NbNi (#123) by TPSS → unit-cell volume (Z = 1) 28.01 Å³
Ti6Ga2C (#123) by DFT-r2SCAN → unit-cell volume 136.4 Å³, number of atoms in the cell 9